Formula  Space group  Theory  Result
HgCrO4  Cmcm  HSE06+D3  unit cell volume 351.4 Å³; number of atoms in the cell 24
CoFe₃Al₂O₈  Imm2, orthorhombic  r2SCAN+U  unit cell volume (28 atoms) 286.2 Å³
SbS₂  C2/m, monoclinic  MACE-MPA-0+D3(BJ) (machine-learned potential)  unit cell volume (Z = 4) 298.1 Å³
Sc₃BP₄  R3m, rhombohedral  PBEsol  unit cell volume (hexagonal axes, Z = 3) 506.0 Å³
Ge  P43212  r2SCAN  unit cell volume 250.8 Å³; number of atoms in the cell 12
ScYN₂  C2/m, monoclinic  PBE  unit cell volume (Z = 4) 210.9 Å³
NaHgSbS₄  I-4, tetragonal  PBEsol  unit cell volume 403.6 Å³; number of formula units Z 2; volume per atom 28.83 Å³
Ca6MnN5  P63/mcm  r2SCAN  unit cell volume (24 atoms) 406.6 Å³
ScNi2Si2  I4/mmm  SevenNet-0 (machine-learned potential)  unit cell volume 139.3 Å³; number of atoms in the cell 10
orthorhombic BWO  Pca2₁, orthorhombic  r2SCAN  unit cell volume 499.3 Å³; number of atoms in the cell 36
PtNi2Si6  I4/mmm  r2SCAN  unit cell volume (18 atoms) 251.9 Å³
NaYbP₂S₆  P-1, triclinic  RPBE  unit cell volume (Z = 2) 512.2 Å³
CsNaAsH  P3m1  PBEsol  unit cell volume 111.3 Å³; number of formula units Z 1
Mg₇Ga  Fm-3m, cubic  r2SCAN+D3(BJ)+SOC  unit cell volume (Z = 4) 672.0 Å³
Y2Ga5  C2/m  r2SCAN  unit cell volume (28 atoms) 562.2 Å³
AgCu₃Ni₂Al₂  Pmm2, orthorhombic  PBEsol  unit cell volume (8 atoms) 98.70 Å³